First-principles data

crystal & symmetry & method & result \\
\hline
La3Pd4Ge4 & Immm & r2SCAN meta-GGA & elastic tensor component C44 31.1 GPa; elastic tensor component C55 33.7 GPa; elastic tensor component C66 28.6 GPa \\
ordered La4Ge2.5Si0.5 & I-4 & r2SCAN meta-GGA & elastic tensor component C11 102 GPa; elastic tensor component C12 26.2 GPa; elastic tensor component C13 26.8 GPa; elastic tensor component C33 101 GPa; elastic tensor component C44 26.4 GPa; elastic tensor component C66 26.1 GPa \\
NbP2Se6 & P1 & r2SCAN+rVV10 & elastic tensor component C24 0.2 GPa; elastic tensor component C25 -2.5 GPa; elastic tensor component C26 -0.4 GPa; elastic tensor component C34 0.2 GPa; elastic tensor component C35 0.3 GPa; elastic tensor component C36 -0.2 GPa \\
ScHf2Zr7 & Immm & r2SCAN meta-GGA & elastic tensor component C11 153 GPa; elastic tensor component C12 45.6 GPa; elastic tensor component C13 74.3 GPa; elastic tensor component C22 192 GPa; elastic tensor component C23 40.7 GPa; elastic tensor component C33 161 GPa \\
Y2RuAl3 & P63/mmc & r2SCAN meta-GGA & elastic tensor component C11 172 GPa; elastic tensor component C12 63.0 GPa; elastic tensor component C13 65.5 GPa; elastic tensor component C33 212 GPa; elastic tensor component C44 78.8 GPa \\
Ca2Fe(BO3)2 & P-1 & r2SCAN+U & elastic tensor component C11 197 GPa; elastic tensor component C12 102 GPa; elastic tensor component C13 83.2 GPa; elastic tensor component C22 224 GPa; elastic tensor component C23 62.1 GPa; elastic tensor component C33 163 GPa \\
CoMnV4O12 & P1 & r2SCAN+U & elastic tensor component C24 4.2 GPa; elastic tensor component C25 -4.6 GPa; elastic tensor component C26 8.4 GPa; elastic tensor component C34 5.2 GPa; elastic tensor component C35 7.9 GPa; elastic tensor component C36 -3.2 GPa \\
AgBiPtS3 & P212121 & r2SCAN meta-GGA & elastic tensor component C11 40.8 GPa; elastic tensor component C12 30.9 GPa; elastic tensor component C13 41.7 GPa; elastic tensor component C22 86.0 GPa; elastic tensor component C23 38.7 GPa; elastic tensor component C33 78.2 GPa \\
LaNi3CuZn & P2/m & r2SCAN meta-GGA & elastic tensor component C11 195 GPa; elastic tensor component C12 89.2 GPa; elastic tensor component C13 88.3 GPa; elastic tensor component C22 230 GPa; elastic tensor component C23 87.8 GPa; elastic tensor component C33 177 GPa \\
Mg2(AsO4)F & Cc & r2SCAN meta-GGA & elastic tensor component C11 161 GPa; elastic tensor component C12 64.6 GPa; elastic tensor component C13 84.6 GPa; elastic tensor component C22 210 GPa; elastic tensor component C23 63.4 GPa; elastic tensor component C33 199 GPa \\
Fe5CoGa2 & Pbam & r2SCAN meta-GGA & elastic tensor component C44 119 GPa; elastic tensor component C55 121 GPa; elastic tensor component C66 32.3 GPa \\
HfZr5C6 & C2/m & r2SCAN meta-GGA & elastic tensor component C44 180 GPa; elastic tensor component C55 179 GPa; elastic tensor component C66 173 GPa; elastic tensor component C15 -7.6 GPa; elastic tensor component C25 7.9 GPa; elastic tensor component C35 0.9 GPa \\